1. Ti2Mn3Al (#123): r²SCAN interband ε2 (3 eV) 15, interband ε2 (5 eV) 9.5